First-principles data

According to r²SCAN+rVV10, C10H12F6FeN4O6S2 (P-1, No. 2) has a magnetic moment of 0.10 μ_B/atom.

According to r²SCAN with HSE06 band edges, F vacancy in K2AlF5·H2O (Cmcm) (site 8e at 0.2 0 0) has a (+1/0) donor level above the valence band of 6.36 eV, a (+1/0) donor level below the conduction band of 1.99 eV, a (0/-1) acceptor level above the valence band of 7.46 eV and a (0/-1) acceptor level below the conduction band of 0.89 eV.

At the HSE06, as a correction to r²SCAN+rVV10 level, the (010) surface of CdBe2Se3 (Fdd2, No. 43) shows a surface ionization potential from the HSE06 hybrid functional of 6.24 eV and a surface EA (HSE06) of 2.86 eV.

According to r²SCAN+rVV10, melt-quenched amorphous Ge17As10Te73 (remark: a learned potential made the glass; this method failed its lab check; its conductivities tend to be low) has a 100 K thermal conductivity by the Allen-Feldman (AF) method of 0.117 W/m-K, a 150 K thermal conductivity by the Allen-Feldman (AF) method of 0.121 W/m-K, a 200 K thermal conductivity by the Allen-Feldman (AF) method of 0.122 W/m-K, a 250 K thermal conductivity by the Allen-Feldman (AF) method of 0.123 W/m-K, a 400 K thermal conductivity by the Allen-Feldman (AF) method of 0.124 W/m-K and a 500 K thermal conductivity by the Allen-Feldman (AF) method of 0.124 W/m-K.